Calculated properties

Calculations on tetragonal AuNiZn2 in I4/mmm with DFT (r2SCAN) yield a density of states at the Fermi level of 0.32 per eV per atom.
With DFT (r2SCAN), we obtain for hexagonal Ge2In3PtSr3 in P-62m a density of states at the Fermi level of 0.34 per eV per atom.
Calculations on tetragonal Ca4ScSn3 in I4/mcm with DFT (r2SCAN) yield a density of states at the Fermi level of 0.18 per eV per atom.
With DFT (r2SCAN), we obtain for monoclinic Ag2Au6Sn in C2/m a density of states at the Fermi level of 0.23 per eV per atom.
Calculations on tetragonal Ge2Ni2Tb in I4/mmm with DFT (r2SCAN) yield a density of states at the Fermi level of 0.61 per eV per atom.
With DFT (r2SCAN), we obtain for Au12Zn3In in P4/mmm a density of states at the Fermi level of 0.29 per eV per atom.
With DFT (r2SCAN), we obtain for Ni2CuZn in P4/mmm a density of states at the Fermi level of 0.24 per eV per atom.
Calculations on tetragonal SbSrZr in P4/nmm with r²SCAN+rVV10 yield a density of states at the Fermi level of 0.33 per eV per atom.
Calculations on cubic AgAu2Hf in Fm-3m with DFT (r2SCAN) yield a density of states at the Fermi level of 0.52 per eV per atom.
Calculations on tetragonal Ag2AlGeSe4 in I-4 with r²SCAN+rVV10 yield a density of states at the Fermi level of 0.36 per eV per atom.
With r²SCAN+U, we obtain for monoclinic NiO6PtSr2 in P21/c a density of states at the Fermi level of 0.34 per eV per atom.
Calculations on orthorhombic BaGa2InSn in Imm2 with DFT (r2SCAN) yield a density of states at the Fermi level of 0.23 per eV per atom.
With DFT (r2SCAN), we obtain for tetragonal AlGePt2Sr in P4/nmm a density of states at the Fermi level of 0.54 per eV per atom.
With r²SCAN+rVV10, we obtain for B2 lead monotelluride a density of states at the Fermi level of 0.58 per eV per atom.
Calculations on Nb6RuPd in Pm-3 with DFT (r2SCAN) yield a density of states at the Fermi level of 0.70 per eV per atom.
With DFT (r2SCAN), we obtain for Mg2Pt5Si3 in Cmc21 a density of states at the Fermi level of 0.26 per eV per atom.